DFT results

Task: estimate the DFT (r2SCAN) result for Ge3P4 [P-43m].
Answer: unit cell volume (7 atoms) 142.7 Å³ and volume per atom 20.39 Å³

Q: What does MACE-MPA-0 (machine-learned potential) give for orthorhombic CsNa2Bi [Pmmn]?
A: The cell volume is 331.8 Å³ and the number of formula units Z is 2.

Q: What does revTPSS give for NbRu2Ti [P4/mmm]?
A: The cell volume is 60.05 Å³ and the number of formula units Z is 1.

Task: estimate the hybrid DFT (HSE06) result for Nb4InB2P [P-6m2].
Answer: cell volume 121.3 Å³ and number of atoms in the cell 8

Q: What does DFT (PBEsol) give for orthorhombic VW3 [Immm]?
A: The unit cell volume (8 atoms) is 120.1 Å³ and the volume per atom is 15.02 Å³.

Q: What does DFT (r2SCAN) give for rhombohedral ordered IrSbSe0.25S0.75 [R3]?
A: The cell volume (hexagonal axes) is 686.1 Å³ and the number of atoms in the cell is 36.

Q: What does DFT (r2SCAN) give for trigonal BaCa2MgSnSiO8 [P3]?
A: The conventional cell volume is 188.7 Å³ and the number of formula units Z is 1.

Task: estimate the DFT (r2SCAN) result for CaScHf3N5 [C2/m].
Answer: unit cell volume (40 atoms) 481.2 Å³ and volume per atom 12.03 Å³